Calculated properties

## trigonal InGa3Al4Se8 (#156), neutral antisite Ga on the Se sublattice (Ga_Se) (site 5 of 8), 48-atom cell, from the pure elements
rVV10 results
energy of formation: 2.65 eV

## rhombohedral Ga4B6O15 (#146), at 600 K
r²SCAN results
κph: 3.6 W/(m·K)
isotope-pure lattice thermal conductivity (LTC): 3.6 W/(m·K)
lattice thermal conductivity of a polycrystal with 100 nm grains: 2.8 W/(m·K)
lattice thermal diffusivity αL: 1.1 mm²/s
isochoric heat capacity per unit volume: 3.20 MJ/(m³ K)
heat-capacity-weighted relative anharmonic linewidth (% of phonon frequency): 3.0

## monoclinic CsAgZnCl5 (#15)
r²SCAN+rVV10 shifted to the HSE06 gap results
refractive index at 589 nm at 6° to the c axis: 0.58
refractive index at 589 nm nearly normal to the bc plane: 1.86
refractive index along the b axis at 589 nm: 2.19

## zinc-blende GaP (F-43m), Si on Ga's site next to Te on P's site
r²SCAN results
metastable charge-state transition level (+1/+2) referenced to the VBM: 1.27 eV
metastable charge-state transition level (0/+1) referenced to the VBM: 1.15 eV

## trigonal Ba4TiSn3Si12O36 (#149)
r²SCAN results
formation energy per atom: -2.97 eV atom⁻¹

## YMn2Cu (R3m)
PBEsol results
remark: doubtful: the run may have ended in a false, metastable or unconverged electronic or spin state
lowest zone-centre optic mode frequency (negative when imaginary): 124.4 1/cm

## tetragonal LaVO4, vanadium self-interstitial
r²SCAN with HSE06 band edges results
E_ZPL (electron capture, initial charge +4): 2.73 eV
Franck-Condon shift dFC for capture of an electron by a center of charge +4: 0.22 eV
PL peak position for radiative electron capture by the +4 charge state: 2.51 eV
emission linewidth at 300 K for electron capture by the +4 charge state: 0.25 eV

## orthorhombic Ba2Pd2In (#65)
r²SCAN results
stiffness matrix element C44: 18.1 GPa
stiffness matrix element C55: 27.3 GPa
stiffness matrix element C66: 20.1 GPa

## tetragonal CsK2ZnH5 (#140)
r²SCAN results
density-of-states mass of conduction electrons: 1.6 m_0
Nc at 300 K: 5.3e+19 per cm³
energy offset of the second conduction band from the first: 0.00 eV
hole effective mass: 1.1 m_0
m*_DOS,h: 1.4 m_0
Nv at 300 K: 4.3e+19 per cm³

## hexagonal Zr35Ru (#187)
r²SCAN results
net magnetization: 0.00 Bohr magnetons per atom

## tetragonal Y3Pd2 (#127)
r²SCAN results
imaginary dielectric function ε2 (interband only) at 3 eV: 7.7
imaginary dielectric function ε2 (interband only) at 5 eV: 6.3

## hexagonal Pt2B(0001)/cubic copper tantalum selenide (110)
r²SCAN+rVV10 results
closest atomic contact across the interface: 2.51 Å
interface dipole barrier: 1.21 eV

## orthorhombic Zn(OH)F (#62)
r²SCAN results
shear modulus: 33.4 GPa
Young's modulus: 87.9 GPa
Poisson ratio (ν): 0.32
crystallographic density Dx: 4.51 g/cc
bulk modulus: 76.0 GPa
universal anisotropy index (5G_V/GR + KV/KR − 6): 0.55

## tetragonal HfGeSe (#129)
r²SCAN results
calculated VBM–CBM gap: 0.00 eV

## tetragonal YSc2InN4 (#139)
PBEsol results
lowest zone-centre optic mode frequency (negative when imaginary): 116.6 1/cm
Tr(κL)/3 at 300 K: 6.854 W/(m·K)
in-plane (⊥ c) lattice thermal conductivity at 300 K: 7.194 W/(m·K)
c-axis lattice thermal conductivity at 300 K: 6.174 W/(m·K)
isotropic average of the lattice thermal conductivity tensor at 300 K in the absence of isotopic disorder: 6.856 W/(m·K)

## cubic Ba2CdH6 (#225), on the lattice of Ba2MgH6
r²SCAN+D3(BJ) results
lowest zone-centre optic mode frequency (negative when imaginary): 102.8 1/cm
average ε∞: 5.184
polarization-averaged long-wavelength refractive index: 2.277
optical anisotropy Δn (ne − no): 0.000

## orthorhombic PbUO4 (#57), O self-interstitial (O_i), in the growth that favours it most
r²SCAN with HSE06 band edges results
remark: further charges may be stable
formation energy (EF = Eg/2): 1.76 eV

## monoclinic K3Na2GaBr6 (#12)
r²SCAN+rVV10 results
energy above hull (E_hull): 57 meV atom⁻¹
E_coh: 3.06 eV atom⁻¹
crystallographic density Dx: 3.18 g/cc

## monoclinic Na3Pr2TmSe6 (#12)
r²SCAN+rVV10 shifted to the HSE06 gap results
long-wavelength limit of the optical refractive index n∞: 2.39
high-frequency relative permittivity: 5.69
optical constant n at 589 nm: 2.56
Δn (long-wavelength limit): 0.139
birefringence value (Δn) at λ = 589 nm: 0.190
Abbe's number: 9.8

## triclinic SrBi5O9 (#1)
r²SCAN+rVV10 and HSE06 results
maximum e33 over all directions: 2.56 C/m2
magnitude of the hydrostatic piezoelectric coefficient dh: 25.7 pC/N
maximum longitudinal g coefficient: 81.7 mV m/N
maximum k_t²: 12.8 %

## BeSr/alumina interface
r²SCAN with HSE06 band edges results
remark: a learned potential made the glass; doubtful
Schottky barrier to the valence band: 5.151 eV

## hexagonal La2CuNiSb2 (#187)
LDA results
remark: doubtful: it includes the strain energy of another functional's geometry
formation energy per atom: -0.82 eV atom⁻¹

## monoclinic ordered AlP0.4As0.6 (#5)
GFN1-xTB (tight binding) results
Debye temperature from elastic constants: 379.1 K

## hexagonal LaHSe (#194)
r²SCAN+SOC results
valence-band spin splitting: 0.00 meV
linear-in-k valence-band spin-splitting parameter: 0.00 eV Å
conduction-band spin splitting Δc: 0.00 meV
conduction-band spin-splitting coefficient α: 0.00 eV Å